Ge₈S₄Te₃Se (space group Cm, No. 8); rev-vdW-DF2; unit cell volume 771.5 Å³; number of formula units Z 2
B1 PbS; PET-OMat-S (machine-learned potential); unit cell volume (8 atoms) 216.4 Å³
rock salt YSb (space group Fm3̄m, No. 225); r2SCAN+rVV10; cell volume V 237.4 Å³; number of formula units Z 4
Pd₂Se₃ (space group Pmmn, No. 59); r2SCAN+rVV10; conventional cell volume 237.2 Å³; number of formula units Z 2
Mg₂CrTiN₄ (space group P2/m, No. 10); DFT-r2SCAN; volume of the conventional unit cell (8 atoms) 75.76 Å³
BaMgF2 (space group R-3m); PET-MAD-S 1.6 (machine-learned potential); volume of the unit cell (hexagonal axes, 12 atoms) 284.7 Å³; volume per atom 23.72 Å³
PrInO₃ (space group Pnma, No. 62); DFT-r2SCAN; cell volume 277.4 Å³; number of formula units Z 4
SnF4 (space group I4/mmm); MACE-MPA-0 (a learned potential that was trained on PBE), at its own relaxed structure and not DFT's; unit cell volume 151.5 Å³; number of formula units Z 2
Gd₃Si₂O₆Cl₅ (space group C2/m, No. 12); DFT-r2SCAN; volume of the unit cell (Z = 4) 1279 Å³
BeB₂H₆ (space group Ibam, No. 72); r2SCAN+rVV10; volume of the conventional unit cell 300.6 Å³; number of atoms in the cell 36
MgWN₂ (space group P3₁, No. 144); DFT-r2SCAN; unit-cell volume 361.1 Å³; number of atoms in the cell 36
RbLi₂F₃ (space group I4/mmm, No. 139); DFT-r2SCAN; volume of the conventional unit cell 145.4 Å³; number of formula units Z 2